First-principles data

1. Ca2 Hf3 O13 Ta2 [P1, #1]: DFT (r2SCAN) unit-cell volume 236.8 Å³, number of atoms in the cell 20
2. Ag3ZrF10 [P-3m1]: DFT (r2SCAN) unit-cell volume 207.2 Å³, number of atoms in the cell 14